Calculated properties

| crystal | space group | method | result |
|---|---|---|---|
| Mg5PtAu6 | Immm | DFT-r2SCAN | average QTAIM charge of Mg 1.63 e; average QTAIM charge of Pt -0.70 e; average QTAIM charge of Au -1.24 e |
| La2Ag2Al | C2/m | DFT-r2SCAN | average QTAIM charge of La 1.29 e; average QTAIM charge of Ag -1.39 e; average QTAIM charge of Al 0.19 e |
| NbCoNiGa | F-43m | DFT-r2SCAN | average QTAIM charge of Nb 1.11 e; average QTAIM charge of Co -0.48 e; average QTAIM charge of Ni -0.62 e; average QTAIM charge of Ga -0.01 e |
| CrZrTe4 | P2/m | r2SCAN+rVV10 | average QTAIM charge of Cr 0.98 e; average QTAIM charge of Zr 1.73 e; average QTAIM charge of Te -0.68 e |
| AgPbOBr | P4/nmm | r2SCAN+rVV10 | average QTAIM charge of Ag 0.50 e; average QTAIM charge of Pb 1.24 e; average QTAIM charge of O -1.22 e; average QTAIM charge of Br -0.52 e |
| BeInPO4 | Pna2_1 | DFT-r2SCAN | average QTAIM charge of Be 1.77 e; average QTAIM charge of In 0.84 e; average QTAIM charge of P 3.90 e; average QTAIM charge of O -1.63 e |
| Zr6NiAu2 | P-62m | DFT-r2SCAN | average QTAIM charge of Zr 1.02 e; average QTAIM charge of Ni -1.98 e; average QTAIM charge of Au -2.06 e |
| Li4CoF6 | Cmcm | r2SCAN+U | average QTAIM charge of Li 0.91 e; average QTAIM charge of Co 1.54 e; average QTAIM charge of F -0.86 e |